First-principles data

Within r2SCAN, EuBeSbO5 (C2/c) is found to have a crystal density of 6.48 g/cc, a formation energy with respect to competing phases of 60 meV per atom and a cohesive energy of 5.27 eV/atom.

CaHg2Al2 (I4/mmm) was studied in r2SCAN, where its crystal density equals 7.45 g/cc, its cohesive energy equals 2.36 eV/atom and its D(E_F) equals 0.34 per eV per atom.

Within r2SCAN, BaCu2Se2 (Pnma) is found to have a crystal density of 6.47 g/cc, a formation energy with respect to competing phases of 1 meV per atom and a cohesive energy of 4.03 eV/atom.

LuCuSi (P63/mmc) was studied in r2SCAN, where its crystal density equals 8.50 g/cc, its formation energy with respect to competing phases equals -44 meV per atom, its cohesive energy equals 4.98 eV/atom and its D(E_F) equals 0.34 per eV per atom.

hexagonal I3 K1 Mg1 (P63/mmc, no. 194) was studied in r²SCAN+rVV10, where its crystal density equals 3.82 g/cc, its formation energy with respect to competing phases equals 60 meV per atom and its cohesive energy equals 2.77 eV/atom.

trigonal F6 Mn2 Pd1 (P-31m, no. 162) was studied in r2SCAN, where its crystal density equals 4.66 g/cc, its formation energy with respect to competing phases equals 136 meV per atom and its cohesive energy equals 4.15 eV/atom.

tetragonal Ca1 Ge4 Ir4 Y1 (P4/mmm, no. 123) was studied in r2SCAN, where its crystal density equals 11.14 g/cc, its formation energy with respect to competing phases equals 9 meV per atom, its cohesive energy equals 5.80 eV/atom and its D(E_F) equals 0.31 per eV per atom.

Within r2SCAN, orthorhombic Co1 Ni1 Si2 W2 (Cmcm, no. 63) is found to have a crystal density of 12.45 g/cc, a cohesive energy of 6.16 eV/atom and a D(E_F) of 0.50 per eV per atom.

Within r2SCAN, tetragonal La1 Mn2 O7 Sr2 (I4mm, no. 107) is found to have a crystal density of 5.96 g/cc, a formation energy with respect to competing phases of 20 meV per atom, a cohesive energy of 5.70 eV/atom and a D(E_F) of 0.08 per eV per atom.

Within r²SCAN+D4, tetragonal Ta2 Te1 (P4/nmm, no. 129) is found to have a crystal density of 12.44 g/cc and a D(E_F) of 0.83 per eV per atom.

Within PBEsol, tetragonal As3 Cd2 K1 Mg2 (P-4m2, no. 115) is found to have a crystal density of 4.44 g/cc.

tetragonal Cl4 I1 Na1 (P4/mcc, no. 124) was studied in r2SCAN, where its crystal density equals 2.75 g/cc, its formation energy with respect to competing phases equals 66 meV per atom and its cohesive energy equals 2.08 eV/atom.

Within r²SCAN+rVV10, rhombohedral Lu1 O4 U1 (R-3m, no. 166) is found to have a crystal density of 10.66 g/cc and a cohesive energy of 7.45 eV/atom.

tetragonal Ga2 Mg1 Se4 (I-4, no. 82) was studied in r²SCAN+rVV10, where its crystal density equals 4.54 g/cc, its formation energy with respect to competing phases equals -8 meV per atom and its cohesive energy equals 3.59 eV/atom.

tetragonal Ac1 Ag1 Sb2 (P4/nmm, no. 129) was studied in r²SCAN+rVV10, where its crystal density equals 8.48 g/cc, its formation energy with respect to competing phases equals -77 meV per atom, its cohesive energy equals 3.98 eV/atom and its D(E_F) equals 0.16 per eV per atom.

Within r2SCAN, tetragonal F4 I1 K1 Pb1 (I4mm, no. 107) is found to have a crystal density of 5.17 g/cc and a cohesive energy of 3.41 eV/atom.